DFT results

Calculations on NbW3 in Fm-3m with HSE12s+SOC yield a computed VBM–CBM gap of 0.00 eV.

Calculations on the point defect N(O) in okayamalite (Ca2SiB2O7) (Wyckoff site 8f, x = 0.08, y = 0.18, z = 0.81, optimal growth conditions for forming this defect) with r²SCAN with HSE06 band edges yield a ΔE_f(q = +2) with the Fermi energy at the VBM of 0.98 eV, a ΔE_f(q = +1) with the Fermi energy at the VBM of 1.60 eV, a ΔE_f(q = 0) with the Fermi energy at the VBM of 2.71 eV and a ΔE_f(q = -1) with the Fermi energy at the VBM of 5.31 eV.

With r2SCAN, we obtain for HfO2 in P42/nmc a frequency of the lowest Γ-point optical mode (negative values denote imaginary frequencies) of 68.50 1/cm and a κ_L along the c axis at 300 K of 3.756 W/m·K. In the lab, HfO2 (monoclinic, P21/c) shows a thermal conductivity of 1.14 W/(m K).

With r²SCAN+U, we obtain for Bi1 F6 Rb1 Sr1 in No. 8 a volumetric mass density of 5.34 g/cm³ and an energy above the lowest-energy combination of other phases of 30 meV atom⁻¹.